crystal; space group; system; functional; remark; result
monoclinic NiRh4; C2/m; -; v2-sregTM; -; "density of states within about 0.4 eV of the Fermi level 1.376 states/eV per atom; spin polarisation near the Fermi level -7.61 %; largest spin moment on one atom 0.639 μB"
hexagonal GaIn3Zn2Mg12; P-6; +1% biaxial strain in the (10-10) plane; AM05; -; density of states within about 0.4 eV of the Fermi level 0.396 states/eV per atom
cubic Co4IrTi; F-43m; iron at the cobalt position, 1 in 16; DFT (r2SCAN); doubtful; "density of states within about 0.4 eV of the Fermi level 0.885 states/eV per atom; spin polarisation near the Fermi level -46.33 %; net spin moment of the cell 27.95 μB; largest spin moment on one atom 2.821 μB"
monoclinic AlCuCo; P2_1/m; -; DFT (PBEsol); -; "density of states within about 0.4 eV of the Fermi level 0.791 states/eV per atom; spin polarisation near the Fermi level -52.75 %; largest spin moment on one atom 1.332 μB"